Calculated properties

crystal	symmetry	case	theory	result
ScPtCoIn	F-43m	-	PET-OMat-S (machine-learned potential)	shear modulus (Hill average) 41.68 GPa; Young's modulus (Hill average) 113.1 GPa; elastic constant C11 153.0 GPa; elastic constant C12 120.6 GPa; elastic constant C44 76.86 GPa; Poisson's ratio (Hill average) 0.357
MgZr3As	Pm-3m	-	MACE-MPA-0 (machine-learned potential)	shear modulus (Hill average) 29.84 GPa; Young's modulus (Hill average) 79.65 GPa; elastic constant C11 198.8 GPa; elastic constant C12 20.93 GPa; elastic constant C44 11.29 GPa; Poisson's ratio (Hill average) 0.335
ScCu₅	F4̄3m, cubic	-	PET-OMat-S (machine-learned potential)	shear modulus (Hill average) 39.39 GPa; Young's modulus (Hill average) 106.3 GPa; elastic constant C11 161.8 GPa; elastic constant C12 96.09 GPa; elastic constant C44 44.46 GPa; Poisson's ratio (Hill average) 0.350
Co₄Pt₂Cu₃Ni₃	Pmc2₁, orthorhombic	2/2 superlattice	SevenNet-0 (machine-learned potential)	shear modulus (Hill average) 59.06 GPa; Young's modulus (Hill average) 161.4 GPa; Poisson's ratio (Hill average) 0.367; longitudinal speed of sound in a polycrystal 4.963 km/s; transverse speed of sound in a polycrystal 2.277 km/s; elastic Debye temperature 333.1 K
BiSbS₂Br₂	P1̄, triclinic	-	HSE06+D3(BJ)	shear modulus (Hill average) 16.72 GPa; Young's modulus (Hill average) 41.31 GPa; highest zone-centre vibration of the computed cell 336.1 cm⁻¹; energy of mixing from SbSBr and BiSBr in the C2/m structure -9.451 meV/atom; Poisson's ratio (Hill average) 0.235
BeCd2Hg2Se5	I-4m2	-	PET-OMat-S (machine-learned potential)	shear modulus (Hill average) 17.78 GPa; Young's modulus (Hill average) 47.41 GPa; elastic constant C11 71.66 GPa; elastic constant C12 25.62 GPa; elastic constant C13 41.65 GPa; elastic constant C33 67.97 GPa
MnNi₃Cu₃	I4mm, tetragonal	-	MACE-MPA-0 (machine-learned potential)	shear modulus (Hill average) 64.64 GPa; Young's modulus (Hill average) 170.0 GPa; elastic constant C11 247.7 GPa; elastic constant C12 55.47 GPa; elastic constant C13 140.6 GPa; elastic constant C33 229.2 GPa
PdCo₄	C2/m, monoclinic	-	SevenNet-l3i5 (machine-learned potential)	shear modulus (Hill average) 67.62 GPa; Young's modulus (Hill average) 178.6 GPa; Poisson's ratio (Hill average) 0.321; longitudinal speed of sound in a polycrystal 5.207 km/s; transverse speed of sound in a polycrystal 2.675 km/s; elastic Debye temperature 389.3 K
CsLi₂SbBr₆	R3̄, rhombohedral	-	PET-MAD-S 1.6 (machine-learned potential)	shear modulus (Hill average) 6.40 GPa; Young's modulus (Hill average) 16.57 GPa; elastic constant C11 26.98 GPa; elastic constant C12 8.84 GPa; elastic constant C13 7.27 GPa; elastic constant C33 21.03 GPa